Computed values

When MoRhAl (I4mm) is calculated with PBEsol, the lowest optical phonon at the zone centre (negative if imaginary) is 177.8 cm⁻¹, the resistivity from phonons at 300 K (in the basal plane) is 25.38 μΩ cm, the resistivity from phonons at 300 K (along c) is 60.92 μΩ cm, the electron-phonon coupling constant λ is 0.439 and the electrons' mean free path at 300 K is 7.634 nm.

We ran rev-vdW-DF2 on Sb$_{4}$Se$_{3}$ (R$\bar{3}$m) and found that its lowest optical phonon at the zone centre (negative if imaginary) is 31.96 cm⁻¹.

We ran PET-OMat-S (machine-learned potential) on ordered In$_{0.75}$Al$_{0.25}$P$_{0.75}$Sb$_{0.25}$ (R3m) (+1.12% shear strain between [0001] and [11-20]) and found that its lowest optical phonon at the zone centre (negative if imaginary) is 34.97 cm⁻¹.

We ran HSE06 on YAuZnAl$_{2}$ (I4mm) and found that its lowest optical phonon at the zone centre (negative if imaginary) is 87.42 cm⁻¹.